Calculated properties

Task: estimate the PET-OMAD result for Cu2 K1 S2 (space group I4/mmm).
Answer: rise of pressure for each kelvin at fixed volume and 300 K by a learned potential 2.40 MPa/K

Task: estimate the PET-OMAD result for ordered Cs0.5Rb0.5F (space group Fd-3m).
Answer: rise of pressure for each kelvin at fixed volume and 300 K by a learned potential 3.21 MPa/K

Q: What does PET-OMAD give for Al1 Os1 Sc2 (space group Fm-3m)?
A: The rise of pressure for each kelvin at fixed volume and 300 K by a learned potential is 3.43 MPa/K.